DFT results

* Ru3Zn2Al2 (space group I4/mmm): r2SCAN meta-GGA magnetic moment per formula unit 0.00 μB
* copper tungsten oxide (Cu4WO5) (space group P4/nmm, tetragonal): r2SCAN meta-GGA magnetic moment per formula unit 0.00 μB
* AlCr4Se8 (space group F-43m): r2SCAN meta-GGA magnetic moment per formula unit 11.00 μB
* Zr2RhAu3 (space group P4mm): r2SCAN meta-GGA magnetic moment per formula unit 0.00 μB